Computed values

tetragonal Ti2NbFe (P4/mmm) was studied in r2SCAN, where its unit cell volume equals 61.48 Å³ and its number of atoms in the cell equals 4. monoclinic W2MoS3Se3 (Cm) was studied in MACE-MPA-0+D3(BJ) (machine-learned potential), where its cell volume V equals 342.3 Å³ and its number of formula units Z equals 2.